First-principles data

GaBiSrO4 [Cmcm, #63] by r2SCAN meta-GGA -> energy above hull 106 meV/atom, cohesive energy 4.67 eV/atom, density 6.41 g/cm³, formation energy with spin-orbit coupling -1.993 eV/atom
InAgI2 [C2/m, #12] by r2SCAN+rVV10 shifted to the HSE06 gap -> calculated onset above band gap 0.08 eV, onset of direct absorption at 10 per μm 3.04 eV, direct absorption at 589 nm 0.00 per μm, efficiency of an ideal solar cell 0.5 μm thick by direct absorption 13.7 %
L12 Al3Ti, under +1.5% shear between [110] and [001] by EAM (force field) (remark: without LO-TO splitting) -> highest zone-center phonon 397 cm-1
SnScTe [P4/nmm, #129], (001) biaxial strain, ε = +0.5% by DFT (PBEsol) (remark: without LO-TO splitting) -> highest zone-center phonon 198 cm-1